DFT results

## Ta8Au intermetallic (I4/mmm)
r²SCAN results
cell volume V: 322.2 Å³
number of formula units Z: 2
volume per atom: 17.90 Å³

## Mg2Pd3Ag (P-3m1)
r²SCAN results
cell volume V (Z = 1): 94.38 Å³